GGA-PBEsol run on CaCoSb2 (P4/nmm), at 8 GPa (remark: doubtful: differences from other cells or methods may come from unequal k-meshes, smearings or other settings) finished: magnetocrystalline anisotropy K per atom (K > 0 for an easy axis) = 0.013 meV atom⁻¹, K_u = 0.107 MJ/m³
GGA-PBEsol run on FePt6Pd (P4/mmm) (remark: doubtful) finished: magnetocrystalline anisotropy K per atom (K > 0 for an easy axis) = 0.104 meV atom⁻¹